Simulation summary

SrPdCuAs2 in P4/nmm; r²SCAN; energy above hull 31 meV/atom; cohesive energy 3.81 eV/atom; states at Fermi level 0.43 per eV per atom; unenhanced Sommerfeld coefficient 5.05 mJ/(mol K²); density 7.04 g/cm³
ErMnSn2 intermetallic in #55; r²SCAN; energy above hull 0.0 meV/atom; states at Fermi level 0.56 per eV per atom; unenhanced Sommerfeld coefficient 5.28 mJ/(mol K²); density 8.45 g/cm³; net moment without 4f moments 3.66 μB per formula unit; formation energy with spin-orbit coupling -0.471 eV/atom
Fe2Zn3 in I4/mmm; r²SCAN; energy above hull 16 meV/atom; cohesive energy 2.76 eV/atom; states at Fermi level 0.39 per eV per atom; unenhanced Sommerfeld coefficient 4.65 mJ/(mol K²); density 7.96 g/cm³
lanthanum gallium germanide (LaGaGe2) in #123; r²SCAN; energy above hull 205 meV/atom; cohesive energy 4.07 eV/atom; states at Fermi level 0.39 per eV per atom; unenhanced Sommerfeld coefficient 3.72 mJ/(mol K²); density 6.70 g/cm³